Computed values

| Compound | Symmetry | Method | Result |
|---|---|---|---|
| Bi2Ge2O7 | C2/m | hybrid DFT (HSE06) | volume of the unit cell 328.8 Å³; number of formula units Z 2 |
| Ba3FeO5 | Cm | r2SCAN+U | volume of the unit cell 649.4 Å³; number of atoms in the cell 36 |
| KGaGeSe4 | I-4 | PBEsol+D3(BJ) | volume of the unit cell 387.5 Å³; number of atoms in the cell 14 |
| Li2WO4 (lithium tungstate) | I-42d | hybrid DFT (HSE06) | volume of the unit cell (28 atoms) 355.9 Å³ |
| α-tin | Fd-3m | DFT-LDA | volume of the unit cell 269.4 Å³; number of atoms in the cell 8 |
| ordered Cs0.5K0.375Rb0.125CdSb0.5As0.5 | P1 | MACE-MPA-0 (machine-learned potential) | volume of the unit cell 828.6 Å³; number of atoms in the cell 24 |
| Ta2Mo2AgCu3 | P4mm | PET-OMat-S (machine-learned potential) | volume of the unit cell 123.8 Å³; number of atoms in the cell 8 |
| SrLa3VO8 | Cmcm | PBE+U | volume of the unit cell 861.6 Å³; number of atoms in the cell 52 |